Simulation summary

formula, space group, functional, remark, result
GaSr₃P₃, No. 62, HSE06, -, computed least direct gap 1.18 eV; computed band gap with spin-orbit coupling 1.17 eV
Tl6Ge2O7, P-3, HSE06, -, computed least direct gap 2.31 eV; computed band gap with spin-orbit coupling 2.16 eV; computed least direct gap with spin-orbit coupling 2.22 eV
NiC6N2H4Br2, Pmc21, r²SCAN+rVV10, -, computed least direct gap 2.24 eV
Ba3Pr2UAs6, C2/m, HSE06, 4f levels left out, computed least direct gap 1.04 eV; computed band gap with spin-orbit coupling 0.85 eV; computed least direct gap with spin-orbit coupling 0.94 eV
Ga₃Cr₄Y₂N₃, No. 15, HSE06, -, computed least direct gap 1.14 eV
ErSrF₅, No. 15, HSE06, 4f levels left out, computed least direct gap 9.55 eV
BeRb₂Te₂, No. 72, r²SCAN+rVV10, -, computed least direct gap 2.94 eV; computed band gap with spin-orbit coupling 2.72 eV
Np₂ScK₃O₉, No. 164, HSE06, -, computed least direct gap 3.59 eV
NaCaCrCl6, P-31c, HSE06, -, computed least direct gap 4.13 eV
BiInO3, Pna21, r²SCANh, -, computed least direct gap 4.33 eV; computed band gap with spin-orbit coupling 3.78 eV; density 8.79 g/cm³; energy above competing phases 34 meV/atom
Be₂SrBa₃O₆, No. 164, HSE06, -, computed least direct gap 3.68 eV; computed band gap with spin-orbit coupling 3.69 eV
BiCu5S4, Pmmn, HSE06, -, computed least direct gap 0.72 eV; computed band gap with spin-orbit coupling 0.44 eV; computed least direct gap with spin-orbit coupling 0.63 eV